DFT-r2SCAN predicts that LiNb2O5 (Cmcm) has a unit cell volume (32 atoms) of 400.6 Å³.
DFT-r2SCAN predicts that RbNi2In9 (P6/mmm) has a cell volume (Z = 1) of 290.5 Å³.
EAM (force field) gives Fe2CoPd2Ni3 (Pmm2) a volume of the conventional unit cell of 97.91 Å³, a number of atoms in the cell of 8 and a volume per atom of 12.24 Å³.
BEEF-vdW predicts that TiNbSi2As2 (P4mm) has a cell volume V (Z = 1) of 96.52 Å³.